r²SCAN run on Mo2CH in P-3m1 finished: theoretical density = 8.79 g/cm3, E_hull (compound itself excluded from the hull) = 199 meV per atom, atomization energy per atom = 5.25 eV atom⁻¹, Fermi-level density of states = 0.55 per eV per atom